{"formula": "InGa₂As₃", "sg": "Cc, No. 9", "xc": "r2SCAN+rVV10 with HSE06 band edges", "p-type pinning energy E_pin(p) − E_VBM [eV]": -0.77, "n-type doping limit (E_CBM − E_F) [eV]": -0.55}
{"formula": "ZnInGaO4", "sg": "Cmcm", "xc": "r2SCAN with HSE06 band edges", "p-type pinning energy E_pin(p) − E_VBM [eV]": 1.41, "n-type doping limit (E_CBM − E_F) [eV]": -0.74}
{"formula": "ordered Mg₀.₂Cd₀.₈S", "sg": "I4̄, No. 82", "xc": "r2SCAN+rVV10 with HSE06 band edges", "p-type pinning energy E_pin(p) − E_VBM [eV]": 0.12, "n-type doping limit (E_CBM − E_F) [eV]": -0.64}
{"formula": "SnGeTe2", "sg": "R3m", "xc": "r2SCAN+rVV10 with HSE06 band edges", "p-type pinning energy E_pin(p) − E_VBM [eV]": -0.26, "n-type doping limit (E_CBM − E_F) [eV]": 0.38}
{"formula": "Ca₃BN₃", "sg": "P4/mmm, No. 123", "xc": "r2SCAN with HSE06 band edges", "p-type pinning energy E_pin(p) − E_VBM [eV]": 0.01, "n-type doping limit (E_CBM − E_F) [eV]": -0.69}
{"formula": "In4As3P", "sg": "Pmm2", "xc": "r2SCAN+rVV10 with HSE06 band edges", "p-type pinning energy E_pin(p) − E_VBM [eV]": -0.53, "n-type doping limit (E_CBM − E_F) [eV]": -1.10}
{"formula": "spinel Y₂MgS₄", "xc": "r2SCAN with HSE06 band edges", "p-type pinning energy E_pin(p) − E_VBM [eV]": 0.76, "n-type doping limit (E_CBM − E_F) [eV]": -0.68}
{"formula": "PdSe2O5", "sg": "C2/c", "xc": "r2SCAN+rVV10 with HSE06 band edges", "p-type pinning energy E_pin(p) − E_VBM [eV]": -0.27, "n-type doping limit (E_CBM − E_F) [eV]": 0.35}
{"formula": "Y₂SiO₅", "sg": "P2₁/c, No. 14", "xc": "r2SCAN with HSE06 band edges", "p-type pinning energy E_pin(p) − E_VBM [eV]": 1.16}
{"formula": "Ba₂WO₃F₄", "sg": "Cc, No. 9", "xc": "r2SCAN with HSE06 band edges", "remark": "only lower bounds", "p-type pinning energy E_pin(p) − E_VBM [eV]": 2.45, "n-type doping limit (E_CBM − E_F) [eV]": 0.02}
{"formula": "RuTe₂", "sg": "Pa3̄, No. 205", "xc": "r2SCAN with HSE06 band edges", "p-type pinning energy E_pin(p) − E_VBM [eV]": -0.18, "n-type doping limit (E_CBM − E_F) [eV]": -1.53}
{"formula": "RbBaScSi₃O₉", "sg": "P2₁/c, No. 14", "xc": "r2SCAN with HSE06 band edges", "remark": "only lower bounds", "p-type pinning energy E_pin(p) − E_VBM [eV]": 1.46, "n-type doping limit (E_CBM − E_F) [eV]": 1.71}
{"formula": "Ca₃Zn₃Te₂O₁₂", "sg": "Ia3̄d, No. 230", "xc": "r2SCAN with HSE06 band edges", "p-type pinning energy E_pin(p) − E_VBM [eV]": 0.88, "n-type doping limit (E_CBM − E_F) [eV]": -0.15}
{"formula": "Mg2Pt3O8", "sg": "C2/m", "xc": "r2SCAN with HSE06 band edges", "p-type pinning energy E_pin(p) − E_VBM [eV]": -0.35, "n-type doping limit (E_CBM − E_F) [eV]": 1.36}
{"formula": "Cu2MgO4", "sg": "I41/a", "xc": "r2SCAN with HSE06 band edges", "remark": "only lower bounds", "p-type pinning energy E_pin(p) − E_VBM [eV]": 0.55, "n-type doping limit (E_CBM − E_F) [eV]": -1.11}
{"formula": "ordered GaSb₀.₅P₀.₅", "sg": "I4̄2d, No. 122", "xc": "r2SCAN with HSE06 band edges", "p-type pinning energy E_pin(p) − E_VBM [eV]": -0.75, "n-type doping limit (E_CBM − E_F) [eV]": 0.06}